Computed values

Q: What does DFT-r2SCAN give for ThRb<sub>6</sub>F<sub>12</sub> [R-3, No. 148]?
A: The volume of the conventional unit cell (hexagonal axes, Z = 3) is 1324 Å³ and the volume per atom is 23.22 Å³.